At the r2SCAN and r2SCAN+rVV10 level, NbSeO5 (space group P1) shows a highest LO frequency of the IR-active modes of 1001 1/cm.

At the PET-OMAD-S+D3(BJ) (machine-learned potential) level, ZrMg6O8 (space group Fm-3m, #225) shows a Hill shear modulus of 97.83 GPa, a VRH Young's modulus of 236.6 GPa, a c11 of 234.8 GPa, a c12 of 85.95 GPa, a c44 of 117.5 GPa and a Hill-averaged Poisson ratio of 0.209.